Computed values

orthorhombic MnSc$_{2}$TaN$_{4}$ in Cmcm, #63; r²SCAN; density ρ 7.54 g/cm³; E$_{hull}$ (compound itself excluded from the hull) 41 meV/atom; atomisation energy per atom 6.38 eV atom⁻¹; total DOS at the Fermi energy 0.04 per eV per atom